DFT results

When URhPO (space group P4/nmm) is calculated with r2SCAN, the abs(m$_{spin}$) on U (SOC) is 1.68 μ_B and the net spin moment with SOC is 2.06 μB per formula unit.
We ran r2SCAN on intermetallic Y$_{5}$MgIn$_{4}$ (space group P4/mmm) and found that its perceptual lightness L* is 82, its CIE a* is -1, its color parameter b* is 1 and its C* (CIELAB color) is 2.
When electrons in C16H14CdN6S4 (space group P-1) is calculated with r²SCAN + SOC (remark: The electrons are so heavy that they may hop rather than move in bands, which the calculation assumes), the absolute Seebeck coefficient S(T = 300 K) at doping level N = 1e+18 cm⁻³ is -700 μV/K, the absolute Seebeck coefficient S(T = 300 K) at doping level N = 1e+19 cm⁻³ is -502 μV/K, the absolute Seebeck coefficient S(T = 300 K) at doping level N = 1e+20 cm⁻³ is -302 μV/K and the absolute Seebeck coefficient S(T = 300 K) at doping level N = 1e+21 cm⁻³ is -89 μV/K.
We ran r2SCAN on intermetallic Y$_{4}$CuAg$_{2}$Al (space group R$\bar{3}$m) and found that its principal component of the electric field gradient at the copper site is 1.09 ×10²¹ V/m², its EFG asymmetry parameter η at the Cu site is 0.00, its Cu quadrupolar coupling constant C$_{Q}$ (absolute value) is 5.82 MHz, its max. NQR freq. (Cu) is 2.91 MHz, its principal component of the electric field gradient at the silver site is 0.16 ×10²¹ V/m² and its EFG asymmetry parameter η at the Ag site is 0.00.
When Br$_{3}$F (space group Cmc2$_{1}$) (under 4 GPa) is calculated with r²SCAN+D4, the calculated band gap is 1.3 eV.
When TaW7 (space group R-3m) is calculated with r2SCAN, the elastic constant C$_{11}$ is 497 GPa, the elastic constant C$_{12}$ is 206 GPa, the elastic constant C$_{13}$ is 218 GPa, the elastic constant C$_{33}$ is 483 GPa, the elastic constant C$_{44}$ is 153 GPa and the elastic constant C$_{14}$ is 15.0 GPa.
When Au2B2Se3S (space group C2) is calculated with r2SCAN, the electron effective mass m* is 0.22 mₑ.
We ran r2SCAN on Sr$_{2}$(OH)$_{2}$IBr (space group Cm) and found that its 4p orbital population per Br atom (occupied states) is 5.8 and its centroid of the occupied Br 4p PDOS (E$_{VBM}$ = 0) is -1.18 eV.
We ran r2SCAN on Zr$_{5}$Bi$_{3}$S (zirconium bismuth sulfide) (space group P6$_{3}$/mcm) and found that its σ$_{abs}$/V for a small spherical nanoparticle in water at λ = 400–700 nm is 17 μm²/μm³ and its σ$_{abs}$/V for a small spherical nanoparticle in water at λ = 700–1350 nm is 4.1 μm²/μm³.
We ran r2SCAN on SrLu$_{2}$O$_{4}$ (strontium lutetium oxide) (space group Cmcm) and found that its average volume per atom is 14 A^3/atom.
We ran r²SCAN+rVV10 on Zr$_{4}$AsTe$_{5}$ (space group C2/m) and found that its spectral width of the indefinite-permittivity range is 0.25 eV and its avg. Im ε$_{inter}$ for λ from 800 to 2500 nm is 15.
We ran r²SCAN+U on CaZnCo$_{2}$F$_{8}$ (calcium zinc cobalt fluoride) (space group Cmmm) and found that its T$_{CW}$ is -10 K.